Simulation summary

According to DFT-r2SCAN, Ag1 Au1 Mg6 (space group P-6m2) has a mean Bader charge (Mg) of 1.34 e, a mean Bader charge (Ag) of -3.98 e and a mean Bader charge (Au) of -4.04 e. According to DFT-r2SCAN, Sc5CuAu4 (space group P4/mmm) has a mean Bader charge (Sc) of 1.62 e, a mean Bader charge (Cu) of -1.44 e and a mean Bader charge (Au) of -1.67 e.